{"compound": "LaMgNiCd", "space_group": "No. 36", "method": "DFT (r2SCAN)", "mean imaginary part of the interband dielectric function from 800 to 2500 nm": 29}
{"compound": "HfAuZn₂", "space_group": "No. 216", "method": "DFT (r2SCAN)", "mean imaginary part of the interband dielectric function from 800 to 2500 nm": 14}